NaLiZnCl4 in Pc, no. 7
functional: DFT (r2SCAN)
maximum longitudinal piezoelectric stress coefficient: 0.40 C m⁻²
hydrostatic charge constant (d_h): 15.6 pC/N
maximum thickness-extensional electromechanical coupling k_t²: 23.5 %
maximum thickness-shear mode (TSM) coupling k²: 36.1 %
highest e31,f of a substrate-clamped film: 0.44 C m⁻²
(e31,f²/ε)_max: 3.5 GPa

Pt2Ga2Sn in P-3m1, no. 164, wavelength: 633, thickness: 10
functional: DFT-PBEsol
minimum plasma frequency over polarization directions: 6.09 eV
middle principal plasma frequency normalised by the highest: 1
reflectance (633 nm): 74 %
plasmonic figure of merit −ε′/ε″ at 633 nm: 0.96
L*: 88
a*: -3

Y2GeI2 in P-3m1, no. 164
functional: hybrid DFT (HSE06)
theoretical minimum direct band gap: 0.99 eV

TlSeH in I4/m, no. 87
functional: G₀W₀@r2SCAN (with r2SCAN's spin-orbit coupling added)
smallest direct bandgap in single-shot GW (G₀W₀) with spin–orbit effects: 1.39 eV
theoretical G₀W₀+SOC gap difference E_g(direct) − E_g(fundamental): 0.02 eV

LiCuZnGa in F-43m, no. 216
functional: DFT (r2SCAN)
formation energy from the elements: -0.2 eV atom⁻¹

mercury diiodate (Hg(IO3)2) in P21, no. 4
functional: hybrid DFT (HSE06)
theoretical E_g: 4.3 eV

ScTaN2 in P63/mmc, no. 194
functional: DFT (r2SCAN)
density ρ: 9.83 g/cm^3
E_coh: 7.26 eV atom⁻¹
electronic DOS g(E_F): 0.01 per eV per atom

lithium thulium oxide (LiTmO2) in P21/c, no. 14
functional: DFT (r2SCAN)
electronic part of the relative permittivity (ε_el): 3.47
min. optical phonon freq.: 74 cm-1
max. Gamma-point phonon frequency (incl. LO/TO splitting): 706 cm-1
Li vibrational wavenumber (in phase with its own images): 378 cm-1